crystal & space group & theory & remark & formation energy from the elements [eV per atom] & expt. \\
\hline
TiTaSbO6 & P-1 & r2SCAN & - & -2.72 & - \\
Cs2TlMn2Cl7 & I4/mmm & r²SCAN+U+rVV10 & - & -1.82 & - \\
PbBrF & P4/nmm & LDA & - & -1.74 & - \\
ZnNa$_{6}$F$_{8}$ & Fm-3m & r2SCAN & - & -2.89 & - \\
Al$_{5}$InP$_{6}$ & R3 & HSE06 & - & -0.66 & - \\
NiCoBaP$_{2}$ & I-4m2 & r2SCAN & - & -0.87 & - \\
CoSi & P2$_{1}$/c & r2SCAN & - & -0.45 & CoSi (P213): formation enthalpy = -100.3 kJ/mol \\
Ni$_{5}$Pt$_{2}$Co & Cmmm & r2SCAN & doubtful: it includes the strain energy of another functional's geometry & -0.08 & - \\
Zn$_{5}$PdIr$_{2}$Mg$_{2}$ & P4/mbm & r2SCAN & - & -0.33 & - \\
CoThO3 & Pnma & r²SCAN+U & - & -2.97 & - \\
MgTl$_{2}$O$_{4}$ & Fd-3m & r2SCAN & - & -1.32 & - \\